Computed values

crystal  space group  method  remark  result
Ag1 Mg2 Ni2 Zn5  P4/mbm  r²SCAN  -  energy above the ground-state hull 72 meV atom⁻¹; E$_{coh}$ per atom 2.45 eV per atom; electronic density of states at the Fermi level N(E$_{F}$) 0.38 per eV per atom; band value of the electronic specific heat coefficient 8.9 mJ/(mol K²); density 6.76 g cm⁻³
Ga1 La1 Ru1  C2/m  r²SCAN  -  energy above the ground-state hull 58 meV atom⁻¹; E$_{coh}$ per atom 4.90 eV per atom; electronic density of states at the Fermi level N(E$_{F}$) 0.62 per eV per atom; band value of the electronic specific heat coefficient 4.35 mJ/(mol K²); density 7.88 g cm⁻³
B2 Ir5 P1 Sc2  P4/mbm  r²SCAN  -  energy above the ground-state hull 70 meV atom⁻¹; E$_{coh}$ per atom 6.76 eV per atom; electronic density of states at the Fermi level N(E$_{F}$) 0.21 per eV per atom; band value of the electronic specific heat coefficient 4.9 mJ/(mol K²); density 13.94 g cm⁻³; formation energy per atom including spin-orbit coupling -0.793 eV per atom
Cu12 Ga1 Zn3  P4/mmm  r²SCAN  -  energy above the ground-state hull 4 meV atom⁻¹; E$_{coh}$ per atom 3.45 eV per atom; electronic density of states at the Fermi level N(E$_{F}$) 0.26 per eV per atom; band value of the electronic specific heat coefficient 9.8 mJ/(mol K²); density 8.92 g cm⁻³
Rh3 Ti2 Zn2  C2/m  r²SCAN  -  energy above the ground-state hull 88 meV atom⁻¹; E$_{coh}$ per atom 4.78 eV per atom; electronic density of states at the Fermi level N(E$_{F}$) 0.37 per eV per atom; band value of the electronic specific heat coefficient 6.02 mJ/(mol K²); density 8.79 g cm⁻³
Al5 Mn2 Sc1  I4/mmm  r²SCAN  -  energy above the ground-state hull 15 meV atom⁻¹; E$_{coh}$ per atom 3.94 eV per atom; electronic density of states at the Fermi level N(E$_{F}$) 0.35 per eV per atom; band value of the electronic specific heat coefficient 6.56 mJ/(mol K²); density 3.89 g cm⁻³
Am1 Ba4 O5  I4  r²SCAN  -  energy above the ground-state hull 22 meV atom⁻¹; E$_{coh}$ per atom 5.21 eV per atom; electronic density of states at the Fermi level N(E$_{F}$) 0.17 per eV per atom; band value of the electronic specific heat coefficient 4.0 mJ/(mol K²); density 7.13 g cm⁻³; formation energy per atom including spin-orbit coupling -2.754 eV per atom
Co3 S2 Se2  C2/m  r²SCAN  -  energy above the ground-state hull 52 meV atom⁻¹; E$_{coh}$ per atom 3.98 eV per atom; electronic density of states at the Fermi level N(E$_{F}$) 0.02 per eV per atom; band value of the electronic specific heat coefficient 0.35 mJ/(mol K²); density 5.95 g cm⁻³
Ca4 Mn3 O10 Ti1  P1  r²SCAN+U  -  energy above the ground-state hull 94 meV atom⁻¹; electronic density of states at the Fermi level N(E$_{F}$) 0.05 per eV per atom; band value of the electronic specific heat coefficient 2.0 mJ/(mol K²); density 3.80 g cm⁻³
In1 Mg2 Y8  C2/m  r²SCAN  -  energy above the ground-state hull 36 meV atom⁻¹; E$_{coh}$ per atom 3.67 eV per atom; electronic density of states at the Fermi level N(E$_{F}$) 0.84 per eV per atom; band value of the electronic specific heat coefficient 21.9 mJ/(mol K²); density 4.43 g cm⁻³
Ga1 Ir1 Mo1  I4mm  r²SCAN  -  energy above the ground-state hull 85 meV atom⁻¹; E$_{coh}$ per atom 5.50 eV per atom; electronic density of states at the Fermi level N(E$_{F}$) 0.66 per eV per atom; band value of the electronic specific heat coefficient 4.65 mJ/(mol K²); density 13.65 g cm⁻³; formation energy per atom including spin-orbit coupling -0.287 eV per atom
TiTaW2  F-43m  r²SCAN  -  energy above the ground-state hull 69 meV atom⁻¹; E$_{coh}$ per atom 7.16 eV per atom; electronic density of states at the Fermi level N(E$_{F}$) 1.08 per eV per atom; band value of the electronic specific heat coefficient 10.20 mJ/(mol K²); density 15.13 g cm⁻³; formation energy per atom including spin-orbit coupling -0.014 eV per atom
Ge2 Mn1 Pd8  C2/m  r²SCAN  -  energy above the ground-state hull 47 meV atom⁻¹; E$_{coh}$ per atom 4.38 eV per atom; electronic density of states at the Fermi level N(E$_{F}$) 0.33 per eV per atom; band value of the electronic specific heat coefficient 8.6 mJ/(mol K²); density 10.54 g cm⁻³
Eu2 Mg1 Np1 O6  P$\bar{1}$  r²SCAN  -  energy above the ground-state hull 77 meV atom⁻¹; E$_{coh}$ per atom 5.99 eV per atom; electronic density of states at the Fermi level N(E$_{F}$) 0.97 per eV per atom; band value of the electronic specific heat coefficient 22.8 mJ/(mol K²); density 8.13 g cm⁻³; formation energy per atom including spin-orbit coupling -3.272 eV per atom
Ag2 Ni1 Y8  Cm  r²SCAN  -  energy above the ground-state hull 92 meV atom⁻¹; E$_{coh}$ per atom 4.05 eV per atom; electronic density of states at the Fermi level N(E$_{F}$) 0.87 per eV per atom; band value of the electronic specific heat coefficient 22.4 mJ/(mol K²); density 5.32 g cm⁻³
Pt1 Rh1 Y2  Pmc2$_{1}$  r²SCAN  -  energy above the ground-state hull 24 meV atom⁻¹; E$_{coh}$ per atom 5.93 eV per atom; electronic density of states at the Fermi level N(E$_{F}$) 0.49 per eV per atom; band value of the electronic specific heat coefficient 4.60 mJ/(mol K²); density 9.15 g cm⁻³; formation energy per atom including spin-orbit coupling -1.069 eV per atom
Al1 Ca1 Zn1  Pnma  r²SCAN  -  energy above the ground-state hull 1 meV atom⁻¹; E$_{coh}$ per atom 2.72 eV per atom; electronic density of states at the Fermi level N(E$_{F}$) 0.45 per eV per atom; band value of the electronic specific heat coefficient 3.21 mJ/(mol K²); density 3.42 g cm⁻³
Cu1 Sm1 Sn1  P6$_{3}$/mmc  r²SCAN  4f levels left out  energy above the ground-state hull 38 meV atom⁻¹; electronic density of states at the Fermi level N(E$_{F}$) 0.26 per eV per atom; band value of the electronic specific heat coefficient 1.83 mJ/(mol K²); density 8.06 g cm⁻³; formation energy per atom including spin-orbit coupling -0.647 eV per atom
Pd2 Rh1 Te4  C2/m  r²SCAN  -  energy above the ground-state hull 51 meV atom⁻¹; E$_{coh}$ per atom 3.61 eV per atom; electronic density of states at the Fermi level N(E$_{F}$) 0.49 per eV per atom; band value of the electronic specific heat coefficient 8.12 mJ/(mol K²); density 8.55 g cm⁻³; formation energy per atom including spin-orbit coupling -0.359 eV per atom
C1 Hf1 Te1 Zr1  P$\bar{6}$m2  r²SCAN  -  energy above the ground-state hull 65 meV atom⁻¹; E$_{coh}$ per atom 6.48 eV per atom; electronic density of states at the Fermi level N(E$_{F}$) 0.19 per eV per atom; band value of the electronic specific heat coefficient 1.84 mJ/(mol K²); density 9.49 g cm⁻³; formation energy per atom including spin-orbit coupling -0.993 eV per atom
Co6 Sc12 Te1  Im$\bar{3}$  r²SCAN  -  energy above the ground-state hull 53 meV atom⁻¹; E$_{coh}$ per atom 4.44 eV per atom; electronic density of states at the Fermi level N(E$_{F}$) 0.58 per eV per atom; band value of the electronic specific heat coefficient 25.8 mJ/(mol K²); density 4.65 g cm⁻³; formation energy per atom including spin-orbit coupling -0.281 eV per atom
Au2 Cu1 Zn4  R$\bar{3}$m  r²SCAN  -  energy above the ground-state hull 11 meV atom⁻¹; E$_{coh}$ per atom 2.55 eV per atom; electronic density of states at the Fermi level N(E$_{F}$) 0.27 per eV per atom; band value of the electronic specific heat coefficient 4.48 mJ/(mol K²); density 10.82 g cm⁻³; formation energy per atom including spin-orbit coupling -0.191 eV per atom
Ga1 La3 Ni8  R3m  r²SCAN  -  energy above the ground-state hull 77 meV atom⁻¹; E$_{coh}$ per atom 4.59 eV per atom; electronic density of states at the Fermi level N(E$_{F}$) 0.59 per eV per atom; band value of the electronic specific heat coefficient 16.8 mJ/(mol K²); density 8.60 g cm⁻³
Au1 B1 Ba2 Pd6  R$\bar{3}$m  r²SCAN  -  energy above the ground-state hull 12 meV atom⁻¹; E$_{coh}$ per atom 4.38 eV per atom; electronic density of states at the Fermi level N(E$_{F}$) 0.20 per eV per atom; band value of the electronic specific heat coefficient 4.8 mJ/(mol K²); density 9.28 g cm⁻³; formation energy per atom including spin-orbit coupling -0.551 eV per atom